{"compound": "KCu3F9", "space_group": "Amm2, No. 38", "method": "r²SCAN", "plasma frequency [eV]": 2.22, "r.m.s. Fermi speed [×10⁵ m/s]": 5.80, "electrical resistivity times electron MFP [×10⁻¹⁶ Ω m²]": 57.8, "min. plasma freq. [eV]": 0.14, "ħω_p (max) [eV]": 3.83, "ρλ product along the best axis [×10⁻¹⁶ Ω m²]": 19.3}
{"compound": "Sr2Pd6As", "space_group": "C2/m, No. 12", "method": "r²SCAN", "plasma frequency [eV]": 3.69, "r.m.s. Fermi speed [×10⁵ m/s]": 4.44, "electrical resistivity times electron MFP [×10⁻¹⁶ Ω m²]": 17.5, "min. plasma freq. [eV]": 3.20, "ħω_p (max) [eV]": 4.40, "ρλ product along the best axis [×10⁻¹⁶ Ω m²]": 12.7}
{"compound": "LaMg2InSn", "space_group": "Cmcm, No. 63", "method": "r²SCAN", "plasma frequency [eV]": 3.12, "r.m.s. Fermi speed [×10⁵ m/s]": 5.55, "electrical resistivity times electron MFP [×10⁻¹⁶ Ω m²]": 30.1, "min. plasma freq. [eV]": 2.94, "ħω_p (max) [eV]": 3.26, "ρλ product along the best axis [×10⁻¹⁶ Ω m²]": 28.3}
{"compound": "VMoB3", "space_group": "Cmcm, No. 63", "method": "r²SCAN", "plasma frequency [eV]": 5.15, "r.m.s. Fermi speed [×10⁵ m/s]": 4.86, "electrical resistivity times electron MFP [×10⁻¹⁶ Ω m²]": 9.54, "min. plasma freq. [eV]": 4.11, "ħω_p (max) [eV]": 5.80, "ρλ product along the best axis [×10⁻¹⁶ Ω m²]": 7.63}
{"compound": "Pd5CuAu4", "space_group": "P4/mmm, No. 123", "method": "r²SCAN", "plasma frequency [eV]": 6.35, "r.m.s. Fermi speed [×10⁵ m/s]": 7.20, "electrical resistivity times electron MFP [×10⁻¹⁶ Ω m²]": 9.80, "min. plasma freq. [eV]": 5.63, "ħω_p (max) [eV]": 6.68, "ρλ product along the best axis [×10⁻¹⁶ Ω m²]": 8.40}
{"compound": "BaMgPt2Zn", "space_group": "I-4m2, No. 119", "method": "r²SCAN", "plasma frequency [eV]": 3.93, "r.m.s. Fermi speed [×10⁵ m/s]": 6.18, "electrical resistivity times electron MFP [×10⁻¹⁶ Ω m²]": 21.3, "min. plasma freq. [eV]": 3.90, "ħω_p (max) [eV]": 3.98, "ρλ product along the best axis [×10⁻¹⁶ Ω m²]": 20.2}
{"compound": "CaIrBO5", "space_group": "P-1, No. 2", "method": "r²SCAN", "plasma frequency [eV]": 1.16, "r.m.s. Fermi speed [×10⁵ m/s]": 1.67, "electrical resistivity times electron MFP [×10⁻¹⁶ Ω m²]": 69.7, "min. plasma freq. [eV]": 0.42, "ħω_p (max) [eV]": 1.63, "ρλ product along the best axis [×10⁻¹⁶ Ω m²]": 38.7}
{"compound": "BaAg", "space_group": "Pm-3m, No. 221", "method": "r²SCAN", "plasma frequency [eV]": 4.93, "r.m.s. Fermi speed [×10⁵ m/s]": 5.80, "electrical resistivity times electron MFP [×10⁻¹⁶ Ω m²]": 12.2}
{"compound": "In2GaBi", "space_group": "P4/mmm, No. 123", "method": "r²SCAN+rVV10", "plasma frequency [eV]": 8.39, "r.m.s. Fermi speed [×10⁵ m/s]": 12.1, "electrical resistivity times electron MFP [×10⁻¹⁶ Ω m²]": 9.01, "min. plasma freq. [eV]": 7.69, "ħω_p (max) [eV]": 8.71, "ρλ product along the best axis [×10⁻¹⁶ Ω m²]": 8.59}
{"compound": "Zr3Au2", "space_group": "P4/mmm, No. 123", "method": "r²SCAN", "plasma frequency [eV]": 4.00, "r.m.s. Fermi speed [×10⁵ m/s]": 3.82, "electrical resistivity times electron MFP [×10⁻¹⁶ Ω m²]": 13.3, "min. plasma freq. [eV]": 2.98, "ħω_p (max) [eV]": 4.42, "ρλ product along the best axis [×10⁻¹⁶ Ω m²]": 10.7}
{"compound": "Y5Se", "space_group": "Cm", "method": "r²SCAN", "plasma frequency [eV]": 1.47, "r.m.s. Fermi speed [×10⁵ m/s]": 2.04, "electrical resistivity times electron MFP [×10⁻¹⁶ Ω m²]": 49.7, "min. plasma freq. [eV]": 1.07, "ħω_p (max) [eV]": 1.87, "ρλ product along the best axis [×10⁻¹⁶ Ω m²]": 33.7}
{"compound": "Sc3Te4", "space_group": "Pbam", "method": "r²SCAN+rVV10", "plasma frequency [eV]": 2.09, "r.m.s. Fermi speed [×10⁵ m/s]": 3.71, "electrical resistivity times electron MFP [×10⁻¹⁶ Ω m²]": 43.3, "min. plasma freq. [eV]": 1.69, "ħω_p (max) [eV]": 2.69, "ρλ product along the best axis [×10⁻¹⁶ Ω m²]": 25.9}
{"compound": "LaHg2", "space_group": "P6/mmm", "method": "r²SCAN", "plasma frequency [eV]": 4.72, "r.m.s. Fermi speed [×10⁵ m/s]": 5.66, "electrical resistivity times electron MFP [×10⁻¹⁶ Ω m²]": 13.4, "min. plasma freq. [eV]": 4.08, "ħω_p (max) [eV]": 5.79, "ρλ product along the best axis [×10⁻¹⁶ Ω m²]": 8.54}
{"compound": "Au3GaAl2", "space_group": "P21/m, No. 11", "method": "r²SCAN", "plasma frequency [eV]": 5.45, "r.m.s. Fermi speed [×10⁵ m/s]": 9.30, "electrical resistivity times electron MFP [×10⁻¹⁶ Ω m²]": 16.1, "min. plasma freq. [eV]": 4.31, "ħω_p (max) [eV]": 6.12, "ρλ product along the best axis [×10⁻¹⁶ Ω m²]": 13.7}
{"compound": "LaCeSi3", "space_group": "Cmcm, No. 63", "method": "r²SCAN", "plasma frequency [eV]": 2.28, "r.m.s. Fermi speed [×10⁵ m/s]": 3.00, "electrical resistivity times electron MFP [×10⁻¹⁶ Ω m²]": 31.0, "min. plasma freq. [eV]": 1.86, "ħω_p (max) [eV]": 2.93, "ρλ product along the best axis [×10⁻¹⁶ Ω m²]": 20.0}
{"compound": "Y5Sn3S", "space_group": "P63/mcm", "method": "r²SCAN", "plasma frequency [eV]": 1.60, "r.m.s. Fermi speed [×10⁵ m/s]": 2.36, "electrical resistivity times electron MFP [×10⁻¹⁶ Ω m²]": 48.4, "min. plasma freq. [eV]": 1.50, "ħω_p (max) [eV]": 1.79, "ρλ product along the best axis [×10⁻¹⁶ Ω m²]": 34.1}
{"compound": "V4Ge2CN", "space_group": "P-3m1, No. 164", "method": "r²SCAN", "plasma frequency [eV]": 3.91, "r.m.s. Fermi speed [×10⁵ m/s]": 3.50, "electrical resistivity times electron MFP [×10⁻¹⁶ Ω m²]": 12.2, "min. plasma freq. [eV]": 2.77, "ħω_p (max) [eV]": 4.37, "ρλ product along the best axis [×10⁻¹⁶ Ω m²]": 9.59}
{"compound": "Pd2SnGe", "space_group": "Pmc21, No. 26", "method": "r²SCAN", "plasma frequency [eV]": 4.93, "r.m.s. Fermi speed [×10⁵ m/s]": 7.92, "electrical resistivity times electron MFP [×10⁻¹⁶ Ω m²]": 16.7, "min. plasma freq. [eV]": 4.11, "ħω_p (max) [eV]": 5.31, "ρλ product along the best axis [×10⁻¹⁶ Ω m²]": 13.9}
{"compound": "Mg12ZnGa3", "space_group": "P4/mmm, No. 123", "method": "r²SCAN", "plasma frequency [eV]": 6.81, "r.m.s. Fermi speed [×10⁵ m/s]": 9.90, "electrical resistivity times electron MFP [×10⁻¹⁶ Ω m²]": 11.0, "min. plasma freq. [eV]": 6.23, "ħω_p (max) [eV]": 7.09, "ρλ product along the best axis [×10⁻¹⁶ Ω m²]": 10.2}
{"compound": "NiSnAs", "space_group": "Pmn21, No. 31", "method": "r²SCAN", "plasma frequency [eV]": 4.87, "r.m.s. Fermi speed [×10⁵ m/s]": 7.72, "electrical resistivity times electron MFP [×10⁻¹⁶ Ω m²]": 16.4, "min. plasma freq. [eV]": 3.02, "ħω_p (max) [eV]": 6.23, "ρλ product along the best axis [×10⁻¹⁶ Ω m²]": 9.83}
{"compound": "Sc5Mg2Pd2Au", "space_group": "P4/mbm, No. 127", "method": "r²SCAN", "plasma frequency [eV]": 2.75, "r.m.s. Fermi speed [×10⁵ m/s]": 3.34, "electrical resistivity times electron MFP [×10⁻¹⁶ Ω m²]": 24.7, "min. plasma freq. [eV]": 2.39, "ħω_p (max) [eV]": 3.37, "ρλ product along the best axis [×10⁻¹⁶ Ω m²]": 19.8}
{"compound": "Sr3Ga9Al2", "space_group": "Immm", "method": "r²SCAN", "plasma frequency [eV]": 4.95, "r.m.s. Fermi speed [×10⁵ m/s]": 7.69, "electrical resistivity times electron MFP [×10⁻¹⁶ Ω m²]": 16.5, "min. plasma freq. [eV]": 4.58, "ħω_p (max) [eV]": 5.31, "ρλ product along the best axis [×10⁻¹⁶ Ω m²]": 15.5}
{"compound": "Cr2GeN", "space_group": "Cmcm, No. 63", "method": "r²SCAN", "plasma frequency [eV]": 2.72, "r.m.s. Fermi speed [×10⁵ m/s]": 2.24, "electrical resistivity times electron MFP [×10⁻¹⁶ Ω m²]": 16.1, "min. plasma freq. [eV]": 2.42, "ħω_p (max) [eV]": 3.23, "ρλ product along the best axis [×10⁻¹⁶ Ω m²]": 12.0}
{"compound": "BaPdAuSb2", "space_group": "P21/m", "method": "r²SCAN+rVV10", "plasma frequency [eV]": 3.78, "r.m.s. Fermi speed [×10⁵ m/s]": 6.28, "electrical resistivity times electron MFP [×10⁻¹⁶ Ω m²]": 23.1, "min. plasma freq. [eV]": 2.81, "ħω_p (max) [eV]": 4.38, "ρλ product along the best axis [×10⁻¹⁶ Ω m²]": 17.5}
{"compound": "NpPt5Si", "space_group": "P4/mmm, No. 123", "method": "r²SCAN", "plasma frequency [eV]": 2.47, "r.m.s. Fermi speed [×10⁵ m/s]": 3.16, "electrical resistivity times electron MFP [×10⁻¹⁶ Ω m²]": 28.8, "min. plasma freq. [eV]": 1.64, "ħω_p (max) [eV]": 2.80, "ρλ product along the best axis [×10⁻¹⁶ Ω m²]": 22.7}
{"compound": "LaRh4B4", "space_group": "P42/n", "method": "r²SCAN", "plasma frequency [eV]": 2.33, "r.m.s. Fermi speed [×10⁵ m/s]": 3.08, "electrical resistivity times electron MFP [×10⁻¹⁶ Ω m²]": 29.7, "min. plasma freq. [eV]": 1.76, "ħω_p (max) [eV]": 3.19, "ρλ product along the best axis [×10⁻¹⁶ Ω m²]": 17.8}
{"compound": "TiNiH3", "space_group": "Cmcm, No. 63", "method": "r²SCAN", "plasma frequency [eV]": 3.55, "r.m.s. Fermi speed [×10⁵ m/s]": 3.19, "electrical resistivity times electron MFP [×10⁻¹⁶ Ω m²]": 13.4, "min. plasma freq. [eV]": 3.22, "ħω_p (max) [eV]": 3.78, "ρλ product along the best axis [×10⁻¹⁶ Ω m²]": 12.5}
{"compound": "Sr2Ni2Ge", "space_group": "C2/c, No. 15", "method": "r²SCAN", "plasma frequency [eV]": 2.31, "r.m.s. Fermi speed [×10⁵ m/s]": 2.63, "electrical resistivity times electron MFP [×10⁻¹⁶ Ω m²]": 26.9, "min. plasma freq. [eV]": 1.32, "ħω_p (max) [eV]": 3.51, "ρλ product along the best axis [×10⁻¹⁶ Ω m²]": 12.6}